Sc4Rh5Al (space group P4/mmm) by DFT (r2SCAN) => width of hyperbolic range 0.00 eV, mean interband ε2 from 800 to 2500 nm 48
Ca4AgGa3 (space group Pmm2) by DFT (r2SCAN) => width of hyperbolic range 0.00 eV, mean interband ε2 from 800 to 2500 nm 28
Y<sub>2</sub>Ru<sub>3</sub>Rh (space group No. 166) by DFT (r2SCAN) => width of hyperbolic range 0.00 eV, mean interband ε2 from 800 to 2500 nm 60
LaAu<sub>4</sub>Ge (space group No. 63) by DFT (r2SCAN) => width of hyperbolic range 0.00 eV, mean interband ε2 from 800 to 2500 nm 44
SrPd2Zn2 (space group I4/mmm) by DFT (r2SCAN) => width of hyperbolic range 0.00 eV, mean interband ε2 from 800 to 2500 nm 43
YRh2Ga (space group P4/mmm) by DFT (r2SCAN) => width of hyperbolic range 0.00 eV, mean interband ε2 from 800 to 2500 nm 32
Mg4Ni2In3 (space group C2/m) by DFT (r2SCAN) => width of hyperbolic range 0.00 eV, mean interband ε2 from 800 to 2500 nm 43
Pd<sub>5</sub>Al<sub>2</sub>Si (space group No. 55) by DFT (r2SCAN) => width of hyperbolic range 0.00 eV, mean interband ε2 from 800 to 2500 nm 45
MgHfNb2N4 (space group P2/m) by DFT (r2SCAN) => width of hyperbolic range 0.65 eV, mean interband ε2 from 800 to 2500 nm 17
LaMgSn<sub>6</sub> (space group No. 123) by DFT (r2SCAN) => width of hyperbolic range 0.00 eV, mean interband ε2 from 800 to 2500 nm 77
Sr3Ge2Si2 (space group Immm) by DFT (r2SCAN) => width of hyperbolic range 0.00 eV, mean interband ε2 from 800 to 2500 nm 17
Ni<sub>3</sub>CuGa<sub>2</sub> (space group No. 123) by DFT (r2SCAN) => width of hyperbolic range 0.00 eV, mean interband ε2 from 800 to 2500 nm 27
ScSnO<sub>2</sub> (space group No. 166) by DFT (r2SCAN) => width of hyperbolic range 2.50 eV, mean interband ε2 from 800 to 2500 nm 5.3
SrIrAl<sub>11</sub> (space group No. 12) by DFT (r2SCAN) => width of hyperbolic range 0.00 eV, mean interband ε2 from 800 to 2500 nm 70
BaMg<sub>2</sub>Al (space group No. 63) by DFT (r2SCAN) => width of hyperbolic range 0.00 eV, mean interband ε2 from 800 to 2500 nm 27
Y4Pd2In5 (space group P2/m) by DFT (r2SCAN) => width of hyperbolic range 0.00 eV, mean interband ε2 from 800 to 2500 nm 39